| compound | symmetry | method | remark | energy of mixing from CeHg and SrHg in the Pm-3m structure [meV/atom] |
|---|---|---|---|---|
| cubic Ce3Hg4Sr | Im-3m, no. 229 | HISS | doubtful: it includes the strain energy of another functional's geometry | 40.11 |